Computed values

Q: What does r2SCAN+rVV10 give for RaSr3Br8 (I4/mmm)?
A: The per-atom electron population of the occupied Br(4p) states is 5.8 and the occupied Br 4p band centre relative to the VBM is -1.33 eV.

Q: What does r2SCAN give for Ta4FeNi (P4/mcc)?
A: The N(E_F) with SOC is 0.79 per eV per atom and the spin-orbit-corrected cohesive energy E_coh is 6.69 eV per atom.

Task: estimate the r2SCAN result for CrGe53 (F-43m).
Answer: μ_0M_s 0.00 T

Q: What does r2SCAN give for BaCu3Al2 (Cmcm)?
A: The partial DOS of Ba 5d states at E_F per eV and Ba atom is 0.83, the partial DOS of Cu 3d states at E_F per eV and Cu atom is 0.10 and the partial DOS of Al 3p states at E_F per eV and Al atom is 0.50.

Task: estimate the r2SCAN result for CaPd3Ge2 (P6/mmm).
Answer: compression modulus 117 GPa

Q: What does r2SCAN+rVV10 give for Ce2SiBr2 (R-3m)?
A: The first-neighbor distance r(Ce–Si) is 3.01 Å and the first-neighbor distance r(Ce–Br) is 3.06 Å.

Q: What does r2SCAN give for CuMnOSe (P4/nmm)?
A: The shear modulus of elasticity is 18.2 GPa, the Young modulus is 48.6 GPa, the Poisson coefficient is 0.34, the calculated density is 5.14 g cm⁻³, the modulus of hydrostatic compression is 28.1 GPa and the universal anisotropic index is 36.

Q: What does r2SCAN give for Zr2Fe12As7 (Pm)?
A: The μ_0M_s is 0.44 T and the spin polarization at the Fermi level is -38 %.

Task: estimate the rSCAN result for C6H8Cl2N2Ni (P2/c).
Answer: calculated minimum direct band gap 1.109 eV

Q: What does PBEsol+DMFT give for Tl2MnSnSe4 (I-42m)?
A: The calculated band gap is 1.06 eV.

Q: What does r2SCAN+U give for Sr6MnIn(BO3)6 (P-1)?
A: The average QTAIM atomic volume of Sr is 16.2 Å^3, the average QTAIM atomic volume of Mn is 7.8 Å^3, the average QTAIM atomic volume of In is 11.5 Å^3, the average QTAIM atomic volume of B is 1.5 Å^3 and the average QTAIM atomic volume of O is 14.5 Å^3.

Q: What does HSE06 + spin-orbit coupling give for hole transport in Ba3Si6O9N4 (P3) (remark: The holes are so heavy that they may hop rather than move in bands, which the calculation assumes)?
A: The Seebeck coefficient (1e+18 cm⁻³ doping, 600 K) is 784 uV/K, the Seebeck coefficient (1e+19 cm⁻³ doping, 600 K) is 585 uV/K, the Seebeck coefficient (1e+20 cm⁻³ doping, 600 K) is 386 uV/K and the Seebeck coefficient (1e+21 cm⁻³ doping, 600 K) is 182 uV/K.